compound, symmetry, functional, film's extinction coefficient k at 532 nm, film's refractive index n at 532 nm
ordered BaHf0.75Ti0.25O3, P4/mmm, "r2SCAN with the gap of HSE06, with independent particles", 0.00, 2.14